First-principles data

Fe₃Al₂Si₃(001) with a Na₂S(111) overlayer
functional: r2SCAN+rVV10 with HSE06 band edges
hole barrier from Na₂S into Fe₃Al₂Si₃: -3.17 eV
electron barrier from Fe₃Al₂Si₃ into Na₂S: -0.59 eV

I2Br (C2), +3% uniaxial strain along [010], other dimensions held
functional: rVV10
strain-induced change in total energy: 1.601 meV/atom
σ (uniaxial, tension positive): 0.410 GPa